| compound | space group | case | method | remark | result |
|---|---|---|---|---|---|
| double perovskite strontium yttrium niobate (001) surface | - | outermost layer 2 O, subsurface YNb, from the bulk band edges | HSE06 | - | valence band maximum below the vacuum level 6.58 eV |
| Cu-Au-Al compound Cu3Au12Al | P4/mmm, #123 | - | r2SCAN | - | N(E_F) 0.31 per eV per atom |
| CdZn3S3Se | Pmm2 | - | PBEsol+D3(BJ)-ATM | - | lowest zone-center optical phonon frequency (negative if imaginary) 52.98 cm^-1; average high-frequency dielectric constant 6.500; n_∞ (orientational average) 2.550 |
| zinc zirconium nitride ZnZrN2 | I41/amd, #141 | - | PBEsol | - | density 6.732 g/cm³; average nearest-neighbor distance 2.193 Å; unit-cell parameter a 4.374 Å; lattice parameter c 9.521 Å; average Zn-site bond length (6 nearest neighbors) 2.311 Å |
| magnesium zinc telluride MgZn2Te3 | Cc, #9 | Zn-on-Te antisite defect (Zn_Te), site 4a at 0.37 0.24 0.63 | DD-RSH-CAM | - | charge-state transition level (-/2-) referenced to the VBM 2.48 eV; charge-state transition level (-/2-) under the CBM 0.65 eV |
| Mg-Ru-Sn compound Mg2Ru2Sn | P4/mbm, #127 | - | r2SCAN | - | V/N 18.3 A^3/atom |
| potassium indium oxide KInO2 | R-3m, #166 | - | r²SCAN+rVV10 | - | bulk modulus 105 GPa |
| bismuth manganese indium sulfide BiMnIn2S6 | P-1, #2 | - | r2SCAN | - | mean force-constant self-term for Bi 101 N/m; mean force-constant self-term for Mn 119 N/m; mean force-constant self-term for In 146 N/m; mean force-constant self-term for S 108 N/m |
| F6HoKNaRb | P4/nmm, #129 | - | PBEsol | - | density 4.000 g/cm³; average nearest-neighbor distance 2.278 Å; unit-cell parameter a 6.196 Å; lattice parameter c 9.225 Å |
| GeO4Pd | C2/m, #12 | H interstitial (H_i) | DD-RSH-CAM | further charges may be stable | charge-state transition level (+/0) referenced to the VBM 2.49 eV; charge-state transition level (+/0) under the CBM 1.59 eV |
| P2Ru2SSe | P-1, #2 | P-1 order with 36% unlike pairs | r2SCAN | - | V/N 15.7 A^3/atom |
| KBeCrS3 | Cmcm | - | r2SCAN | - | hole effective mass along a 0.49 m_e; hole effective mass along the c axis 6.9 m_e; hole eff. mass (b direction) 13 m_e |